Q: What does TASK give for InGa3Se4 (space group P3m1)?
A: The computed excess of the least direct gap over the band gap in TASK is 0.00 eV.

Q: What does TASK give for orthorhombic Cd2ZnSe2S (space group Cmc2_1)?
A: The computed excess of the least direct gap over the band gap in TASK is 0.00 eV.

Task: estimate the TASK result for monoclinic Cd2Zn2TeSe3 (space group C2).
Answer: computed excess of the least direct gap over the band gap in TASK 0.00 eV

Q: What does TASK give for cubic MgO2?
A: The computed excess of the least direct gap over the band gap in TASK is 0.14 eV.